Computed values

Compound & Symmetry & Theory & Remark & Highest magnetic moment on any atom [μB] & Saturation magnetization [T] & Magnitude of the spin polarization at the Fermi level [%] & Ferromagnetic stabilization energy relative to the lowest competing magnetic order [meV per magnetic atom] \\
\hline
Fe$_2$Bi$_5$O$_{12}$ & C2/m & r2SCAN+U & the magnetic order is undecided & 3.93 & 0.41 & 96 & 0.0 \\